Computed values

| formula | space group | system | method | remark | result |
|---|---|---|---|---|---|
| LaAcNb2O8 | I-4 | - | r²SCAN with spin–orbit coupling | - | magnitude of the valence-band spin splitting 100 meV; conduction-band spin splitting 0.00 meV |
| alpha-GeTe | R3m | holes | r²SCAN with spin–orbit coupling | The undoped crystal's own electrons and holes change the coefficient by 10 μV/K or more up to 10¹⁸ per cm³ at 600 K and up to 10¹⁹ at 900 K, and the second set's often at heavier doping and lower temperature too. Those values hang on the gap, and on giving electrons and holes the same relaxation time. r2SCAN usually makes a gap too narrow. HSE06 gives these bands a gap of 0.61 eV | Seebeck coefficient S at T = 900 K and doping concentration 1e+18 cm⁻³ 20 uV/K; Seebeck coefficient S at T = 900 K and doping concentration 1e+19 cm⁻³ 232 uV/K; Seebeck coefficient S at T = 900 K and doping concentration 1e+20 cm⁻³ 250 uV/K; Seebeck coefficient S at T = 900 K and doping concentration 1e+21 cm⁻³ 102 uV/K |
| SrV2O(PO4)2 | Pnma | - | r²SCAN+U | - | Sr RMS displacement per axis at 298 K 0.098 Å; V RMS displacement per axis at 298 K 0.069 Å; P RMS displacement per axis at 298 K 0.076 Å; O RMS displacement per axis at 298 K 0.103 Å |
| K2LaNpTe4 | P2/m | - | r²SCAN+rVV10 | - | Np 5f orbital occupancy per atom 4.2; barycentre of the filled part of the Np 5f band referenced to the valence band edge Ev -0.68 eV; Te 5s orbital occupancy per atom 1.7; barycentre of the filled part of the Te 5s band referenced to the valence band edge Ev -10.50 eV; Te 5p orbital occupancy per atom 4.7; barycentre of the filled part of the Te 5p band referenced to the valence band edge Ev -2.10 eV |
| Gd5C6Cl3 | C2/m | - | r2SCAN meta-GGA | - | occupied Cl 3p band centre relative to EF -5.61 eV |
| Y3CuSiS7 | P6_3 | Cr_Cu, growth conditions giving the lowest defect formation energy | r²SCAN with HSE06 band edges | further charges may be stable | E_form (EF at midgap) 0.75 eV |
| lithium niobite (LiNbO2) | - | - | r2SCAN meta-GGA | - | percent change in lattice parameter a per 1% change in volume 0.24; axial strain εc (%) at a volume strain of 1% 0.52 |
| Sr3FeN3 | Cmcm | - | r²SCAN with spin–orbit coupling | - | Fe orbital moment for magnetization along [0 −0.02 1] -0.022 μB |